{"formula": "LiCa4LaMg2S8", "sg": "C2/m", "xc": "r2SCAN", "unit cell volume [Å³]": 693.4, "number of atoms in the cell": 32, "volume per atom [Å³]": 21.67}
{"formula": "HfZr2S3Se3", "sg": "R3", "xc": "PET-MAD-S 1.6+D3(BJ) (machine-learned potential)", "unit cell volume (hexagonal axes) [Å³]": 644.9, "number of formula units Z": 3, "volume per atom [Å³]": 23.89}
{"formula": "BeZnGe2As4", "sg": "I-4", "xc": "HSE06", "unit cell volume [Å³]": 339.3, "number of formula units Z": 2}
{"formula": "MoRuAu", "sg": "Fmm2", "xc": "HISS", "unit cell volume (12 atoms) [Å³]": 184.4, "volume per atom [Å³]": 15.36}
{"formula": "Ta2NbMo5", "sg": "I4/mmm", "xc": "PBEsol", "unit cell volume (16 atoms) [Å³]": 257.0}
{"formula": "W3NbS4Te4", "sg": "Pm", "xc": "r2SCAN+D3(BJ)", "unit cell volume (Z = 1) [Å³]": 270.3}
{"formula": "ScSbO4", "sg": "Cmmm", "xc": "vdW-DF3-opt2", "unit cell volume (Z = 2) [Å³]": 144.8}
{"formula": "Sb2SeI", "sg": "R-3m", "xc": "rev-vdW-DF2", "unit cell volume (hexagonal axes, Z = 6) [Å³]": 780.7, "volume per atom [Å³]": 32.53}
{"formula": "Rb2Ce2Ti3O10", "sg": "Cmce", "xc": "HSE06", "unit cell volume (Z = 4) [Å³]": 925.5}
{"formula": "FrCs2NbO4", "sg": "I-42m", "xc": "r2SCAN", "unit cell volume (Z = 2) [Å³]": 421.2}
{"formula": "FeSb", "sg": "P63/mmc", "xc": "MACE-MPA-0 (machine-learned potential)", "unit cell volume (4 atoms) [Å³]": 70.74}
{"formula": "Cr3Si", "sg": "Pm-3n", "xc": "rev-vdW-DF2", "unit cell volume [Å³]": 90.64, "number of atoms in the cell": 8}